Computed values

MgBe3Se4 [P-43m] (+1.5% biaxial strain in the (001) plane) was studied in rSCAN, where its volume equals 20 Å³/atom.